Computed values

UFeAs in C2/m, #12 | r2SCAN meta-GGA | magnitude of the spin contribution to the iron magnetic moment in the presence of SOC 0.34 μB
K2AcUSe4 in P2/m, #10 | r2SCAN+rVV10 | magnitude of the spin contribution to the uranium magnetic moment in the presence of SOC 2.57 μB | total spin magnetization with SOC 2.89 μB per formula unit